Simulation summary

orthorhombic Hg3SSeTe [Imm2]; PBEsol; volume of the unit cell (Z = 2) 282.7 Å³
Mo<sub>2</sub>Se<sub>3</sub>Te [P3m1]; PET-MAD-S 1.6+D3(BJ) (machine-learned potential); unit cell volume 130.9 Å³; number of formula units Z 1; volume per atom 21.81 Å³
SnF2 [P41212]; PBE; volume of the conventional unit cell (Z = 4) 234.7 Å³
SrAl2O4 [P21]; vdW-DF3-opt2; unit-cell volume 384.2 Å³; number of formula units Z 4
USeS [P-62m]; r2SCAN; cell volume (9 atoms) 199.3 Å³; volume per atom 22.14 Å³
Co4SbAs3S4 [P1]; PBEsol; cell volume V 172.8 Å³; number of formula units Z 1
Ga<sub>2</sub>Ir [Fm-3m]; PET-MAD-S 1.6 (machine-learned potential); unit cell volume 206.2 Å³; number of formula units Z 4; volume per atom 17.19 Å³
SnPbTe<sub>2</sub> [R-3m]; LDA; volume of the conventional unit cell (hexagonal axes, 12 atoms) 378.1 Å³; volume per atom 31.51 Å³